Calculated properties

According to AM05, CrSi (chromium monosilicide) (space group P6_3/mmc) has a volume of the conventional unit cell (4 atoms) of 65.94 Å³. At the rVV10 level, NiTa2Se6 (space group C2/m) shows a cell volume V of 406.2 Å³, a number of atoms in the cell of 18 and a volume per atom of 22.57 Å³. At the r²SCAN+rVV10 level, K-dawsonite (potassium aluminum hydroxycarbonate) shows a unit cell volume of 412.8 Å³ and a number of formula units Z of 4. According to DFT (PBEsol), Hf3O8Zr (space group P-42m) has a volume of the conventional unit cell of 130.4 Å³ and a number of atoms in the cell of 12. At the PBE+U level, Co2FeO6W (space group P1) shows a unit cell volume (Z = 1) of 109.6 Å³ and a volume per atom of 10.96 Å³. At the DFT (PBEsol) level, C5Si4Ta (space group R3m) shows a unit cell volume (hexagonal axes) of 332.1 Å³ and a number of atoms in the cell of 30. At the r²SCAN+rVV10 level, NaRb8 (space group I4/mmm) shows a cell volume V (Z = 2) of 1524 Å³. At the r2SCAN meta-GGA level, Li2TiO3 (lithium metatitanate) (space group Fddd) shows a cell volume of 841.0 Å³, a number of atoms in the cell of 96 and a volume per atom of 8.760 Å³.